Q: What does r2SCAN give for Cu2C2N3H2Cl2 (Imma)?
A: The relative change in magnetic moment per unit volumetric strain, (dM/M)/(dV/V) is 0.00 and the bulk modulus is 34.7 GPa.

Task: estimate the r2SCAN result for orthorhombic Y<sub>4</sub>Ru<sub>3</sub>Rh (Pmmm, No. 47).
Answer: C<sub>11</sub> 210 GPa, C<sub>12</sub> 73.4 GPa, C<sub>13</sub> 73.4 GPa, C<sub>22</sub> 181 GPa, C<sub>23</sub> 101 GPa and C<sub>33</sub> 182 GPa

Q: What does r2SCAN give for Y2FeRh2Ir2B4 (Fmmm)?
A: The atomic volume is 13.1 Å^3/atom.

Q: What does r²SCAN+U+rVV10 give for triclinic CuFeO(OH)F<sub>2</sub> (P1, No. 1)?
A: The spin-spiral energy gain over the lowest collinear state is 1.9 meV per magnetic atom, the magnitude of the spin-spiral wave vector q is 317 ° per nm, the spin-spiral wavelength λ is 11 Å and the spin-spiral turn angle between the closest neighbors that turn, measured from collinear alignment is 66 deg.